SnCdTe2 in P3m1 / r2SCAN+rVV10 / lowest optical phonon at the zone centre (negative if imaginary) 12.07 cm⁻¹
AgMnO2 in C2/m, -1% biaxial strain in the (100) plane / PET-OMat-S (machine-learned potential) (remark: not the ground state) / lowest optical phonon at the zone centre (negative if imaginary) 77.68 cm⁻¹
RbPBr6 in C2/m, +3% biaxial strain in the (001) plane / hybrid DFT (HSE06) / lowest optical phonon at the zone centre (negative if imaginary) 21.70 cm⁻¹
MnCo4Ga3 in R-3m / DFT (r2SCAN) / lowest optical phonon at the zone centre (negative if imaginary) 132.8 cm⁻¹
M'-type GdTaO4, +1.5% shear strain between [010] and [100] / DFT (r2SCAN) / lowest optical phonon at the zone centre (negative if imaginary) 106.3 cm⁻¹
AuIn2SnBi in P3m1 / hybrid DFT (HSE06) / lowest optical phonon at the zone centre (negative if imaginary) 42.90 cm⁻¹
ZrRu2Sn in Fm-3m, +0.5% biaxial strain in the (001) plane / HISS / lowest optical phonon at the zone centre (negative if imaginary) 191.2 cm⁻¹
HfTi2N2 in Immm, at 7.5 GPa / hybrid DFT (HSE06) / lowest optical phonon at the zone centre (negative if imaginary) 162.8 cm⁻¹
ScCd3AlO6 in R3m, at 16 GPa / DFT (r2SCAN) / lowest optical phonon at the zone centre (negative if imaginary) -46.82 cm⁻¹
Ti2Pt3 in C2/m / DFT-PBEsol / lowest optical phonon at the zone centre (negative if imaginary) 100.5 cm⁻¹
Ga5P3AsSb in R3m / DFT-PBEsol / lowest optical phonon at the zone centre (negative if imaginary) 39.11 cm⁻¹
InGa2P3 in I-4m2, +2.4% biaxial strain in the (001) plane, other dimensions held / GFN1-xTB (tight binding) / lowest optical phonon at the zone centre (negative if imaginary) 71.09 cm⁻¹